| Compound | Space group | System | Method | Bulk modulus [GPa] |
|---|---|---|---|---|
| InFeRuV | F-43m | at the lattice parameters of TaRuFeIn | PET-OMat-S (machine-learned potential) | 133 |